Task: estimate the r2SCAN result for RbKC2 (Cc).
Answer: configurational energy (Pmmn ordering taken as zero) 25.88 meV/atom